Simulation summary

| Formula | Symmetry | Method | Remark | Result |
|---|---|---|---|---|
| Hf<sub>3</sub>Te<sub>4</sub>S<sub>2</sub> | P3m1 | r2SCAN+rVV10 | - | net moment 0.00 μB/formula unit |
| MnFePd4Al8 | P2/m | r2SCAN+SOC | another spin order may be lower | net magnetic moment 4.09 μB per formula unit |
| CuCd<sub>2</sub>AlSeS<sub>3</sub> | Cm | r²SCAN | - | net magnetic moment per formula unit 0.00 μB |
| KMgBr3 | Pnma | GGA-PBE | - | net moment 0.00 μB per formula unit |
| Fe6CGe2 | P-62m | GGA-PBEsol | another spin order may be lower | magnetic moment 11.75 μB per formula unit |
| gallium selenide | I4/mmm | r2SCAN+rVV10 | - | magnetic moment 0.00 μB per formula unit |
| Mg<sub>4</sub>Ta<sub>2</sub>WO<sub>12</sub> (magnesium tantalum tungsten oxide) | R-3 | r²SCAN | - | magnetic moment per formula unit 0.00 μB |
| Ba2TmCu3O7 | Pmmm | GGA-PBEsol | 4f moments left out | total spin moment 0.00 μB per formula unit |